DFT results

| Compound | Symmetry | Functional | Remark | Result |
|---|---|---|---|---|
| Y2GeC | #194 | GGA-PBEsol | - | unit cell volume 162.3 Å³; number of formula units Z 2 |
| Ag2ZnGeTe4 | I-4 | r²SCAN | - | unit cell volume (16 atoms) 488.6 Å³ |
| Zr4SSe5Te2 | #6 | PBE+D3(BJ) | - | unit cell volume 302.2 Å³; number of formula units Z 1; volume per atom 25.19 Å³ |
| Mn4FePtPd4 | P4mm | HISS | not the ground state | volume of the unit cell (10 atoms) 154.5 Å³ |
| Mo2Ga2C | P63/mmc | r²SCAN | - | cell volume V (Z = 2) 144.5 Å³ |
| PbSrBa2O | #123 | PBE+D3(BJ) | - | unit cell volume 159.5 Å³; number of atoms in the cell 5 |
| Al6N5P | #8 | MACE-MPA-0 (machine-learned potential) | - | unit cell volume (Z = 2) 291.0 Å³ |
| Ag5Te2Br | #130 | r²SCAN | - | cell volume V 769.0 Å³; number of atoms in the cell 32 |
| PtIn | P63/mmc | revTPSS | - | unit cell volume 79.68 Å³; number of formula units Z 2 |
| CaSb2HfO6 | #146 | TM | - | unit cell volume (hexagonal axes, Z = 3) 474.9 Å³ |
| AgAuSb | #216 | r²SCAN | - | cell volume V 272.7 Å³; number of atoms in the cell 12 |
| Zn2Hg2SeTe3 | P3m1 | PET-MAD-S 1.6 (machine-learned potential) | - | unit-cell volume 244.3 Å³; number of formula units Z 1; volume per atom 30.54 Å³ |